Computed values

[SevenNet-l3i5+D3(BJ) (machine-learned potential)] BaPb2P2O8 (R3m): unit-cell volume (hexagonal axes, 39 atoms) = 556.2 Å³